{"formula": "W10GeSi5", "sg": "I422, #97", "xc": "r²SCAN", "calculated band gap with spin-orbit coupling [eV]": 0.00}
{"formula": "Ta2Zn3Ge", "sg": "P63/mmc", "xc": "r²SCAN", "resistivity times mean free path along worst axis [×10⁻¹⁶ Ω m²]": 29.6}